First-principles data

According to r2SCAN meta-GGA, HfH2Po (R3m) has an energy above the convex hull of 43 meV/atom, a cohesive energy E_c of 3.71 eV atom⁻¹, a ρ of 11 g/cm³ and a formation energy with SOC of -0.363 eV atom⁻¹.
According to r2SCAN meta-GGA, La6CN3F2 (C2/m) has a wavelength of the dip in reflectivity of 480 nm and a dip reflectivity R_dip of 12 %.
According to r2SCAN meta-GGA, Na on CdS(10-10) has a γ_int of -2.40 J m-2.
According to r²SCAN+U, Fe2Ge3O8 (C2/m) (at 300 kelvin) has a phonon frequency at 50% of cumulative κ_lat (grain size 100 nm) of 92 cm⁻¹ and a phonon frequency at 90% of cumulative κ_lat (grain size 100 nm) of 267 cm⁻¹.
According to r2SCAN meta-GGA, AlN (R3m) has a calculated E_g of the non-polar reference phase of 5.52 eV.
According to r2SCAN meta-GGA, ScLa2BaO5 (Immm) has an electron occupation of the 5p subshell per barium atom of 5.9, an occupied Ba 5p band center relative to the Fermi level of -14.55 eV, an electron occupation of the 5d subshell per lanthanum atom of 1.4, an occupied La 5d band center relative to the Fermi level of -4.88 eV, an electron occupation of the 4f subshell per lanthanum atom of 0.2 and an occupied La 4f band center relative to the Fermi level of -4.23 eV.
According to GW (G0W0@r²SCAN), SnSr6O8 (Fm-3m) has a calculated smallest valence-to-conduction band separation at the same k-point of 4.68 eV, a QP weight at the VBM of 0.76, a Z(CBM) of 0.85, a calculated energy gap including spin-orbit interaction of 4.61 eV and a calculated smallest same-k valence-to-conduction gap with SOC of 4.66 eV.
According to r2SCAN meta-GGA, ZnHg2S3 (Cmc2_1) (at 300 kelvin) has an a-axis lattice thermal conductivity of a single 100 nm grain of 0.43 W/mK, a κ_L ∥ b (within one 100 nm grain) of 0.49 W/mK and an intragrain lattice thermal conductivity along c for a grain size of 100 nm of 0.74 W/mK.
At the r2SCAN meta-GGA level, YNi2P2 (I4/mmm) shows a Tc with μ* = 0.10 of 0.00 K and a Tc with μ* = 0.16 of 0.00 K.
According to r2SCAN meta-GGA, Sr24Hf3TcO32 (Pm-3m) has a bulk modulus of 94 GPa.
According to r2SCAN meta-GGA, InZr3C2 MAX phase has an electric field gradient V_zz at In of -26.1 ×10²¹ V/m², an In quadrupolar asymmetry parameter η_Q of 0.00, an absolute value of eQV_zz/h at the indium nucleus of 487 MHz, a highest nuclear quadrupole resonance frequency of indium of 81.2 MHz, an electric field gradient V_zz at C of 0.50 ×10²¹ V/m² and a C quadrupolar asymmetry parameter η_Q of 0.00.
At the r²SCAN with HSE06 band edges level, As on Al's site in Ca3Al2As4 (C2/c) (in the growth that favours it most) (remark: further charges may be stable) shows a defect formation energy at the valence band maximum (q = +2) of 0.86 eV, a defect formation energy at the valence band maximum (q = +1) of 0.92 eV, a defect formation energy at the valence band maximum (q = 0) of 1.19 eV, a defect formation energy at the valence band maximum (q = -1) of 2.29 eV and a defect formation energy at the valence band maximum (q = -2) of 3.35 eV.
At the r2SCAN meta-GGA level, Rh3TiSc2 (P4/mmm) shows a hyperbolic bandwidth of 0.00 eV and an average interband contribution to Im(ε) in the 800–2500 nm range of 36.
At the PET-MAD-S 1.6 (machine-learned potential) level, Al3ZnLa2 (R-3m) shows a lowest optical phonon frequency at Γ (imaginary shown as negative) of 86.36 cm⁻¹.
According to r²SCAN+rVV10, Ca6Te5 (C2/m) has a 44 component of the elastic stiffness tensor in Voigt notation of 27.8 GPa, a 55 component of the elastic stiffness tensor in Voigt notation of 29.0 GPa, a 66 component of the elastic stiffness tensor in Voigt notation of 22.9 GPa, a 15 component of the elastic stiffness tensor in Voigt notation of -7.7 GPa, a 25 component of the elastic stiffness tensor in Voigt notation of 6.6 GPa and a 35 component of the elastic stiffness tensor in Voigt notation of -0.1 GPa.
At the HSE06+SOC level, p-type conduction in CdC5ONH5Cl2 (C2/c) shows a maximum PF/τ at room temperature of 9.5 ×10¹⁰ W/(m K² s), a maximum PF/τ at 600 K of 13 ×10¹⁰ W/(m K² s) and a maximum PF/τ at 900 K of 13 ×10¹⁰ W/(m K² s).